r²SCAN gives Ni3PtSi4 [P21/m] a L* of 75, a CIELAB red-green coordinate a* of -1, a b* coordinate in CIELAB colour space of 2 and a C* (CIELAB color) of 3.
r2SCAN+rVV10 predicts that ordered Cs1.5Li0.5PuSe3 [C2/m] has a cohesive energy of 3.85 eV per atom, a crystallographic density Dx of 5.88 g/cm^3 and an E_form (SOC) of -1.581 eV per atom.